Calculated properties

perturbation theory (r2SCAN) run on CdSiTe4Tl2 in #121, temperature: 600, bands: hse06, carriers: electrons, doping: 19 finished: ε_inf specified in the AMSET settings = 10.0